According to DFT-r2SCAN, the dysprosium holmium yttrium nitride DyHo$_{2}$YN$_{4}$ in P2/m, No. 10 has an electron mass parallel to the b-axis of 0.19 mₑ, a conduction-band effective mass along the [10−1] axis of 0.20 mₑ and a conduction-band effective mass along the [101] axis of 0.20 mₑ.
At the r2SCAN+rVV10 level, C$_{16}$H$_{14}$O$_{4}$S in P-1, No. 2 shows an effective mass m$_{n}$* for electrons 16° away from [101] of 19 mₑ, an electron effective mass m* along a direction tilted 23° from the reciprocal axis a* of 36 mₑ and an electron effective mass m* along a direction tilted 13° from the reciprocal axis b* of 42 mₑ.
According to r2SCAN+rVV10, the sodium silver protactinium selenide Na$_{2}$AgPaSe$_{4}$ in P2/m, No. 10 has an electron mass parallel to the b-axis of 4.3 mₑ and an effective mass m$_{n}$* for electrons 2° away from [101] of 12 mₑ.
At the r2SCAN+rVV10 level, Cs$_{4}$H$_{2}$BrCl in P2/m, No. 10 shows an electron mass parallel to the b-axis of 0.53 mₑ, an effective mass of electrons along the crystallographic a axis of 0.53 mₑ and an effective electron mass along c* of 0.59 mₑ.
According to r2SCAN+rVV10, the radium erbium silver telluride RaErAgTe$_{3}$ in Cmcm, No. 63 has an effective mass of electrons along the crystallographic a axis of 0.29 mₑ, an electron mass parallel to the b-axis of 0.79 mₑ and an electron effective mass m$_{e}$* along the c direction of 0.93 mₑ.
At the r2SCAN+rVV10 level, SiS2 in P21/c shows an electron effective mass at 3° from the c axis of 0.51 mₑ, an electron mass parallel to the b-axis of 0.80 mₑ and an electron effective mass m* along a direction tilted 3° from the reciprocal axis a* of 1.3 mₑ.
According to r2SCAN+rVV10, Ba5Sn2Te2 in Cmce has an electron mass parallel to the b-axis of 0.92 mₑ, an electron effective mass m$_{e}$* along the c direction of 1.3 mₑ and an effective mass of electrons along the crystallographic a axis of 2.7 mₑ.
According to r2SCAN+rVV10, NaAg2PuCl6 in R-3 has an electron effective mass m$_{e}$* along the c direction of 44 mₑ.